{"formula": "RaSr₂F₆", "sg": "No. 139", "xc": "PBEsol", "compression modulus [GPa]": 66}
{"formula": "K₂Ca₂Ge₂O₇", "sg": "No. 162", "xc": "r2SCAN", "compression modulus [GPa]": 91}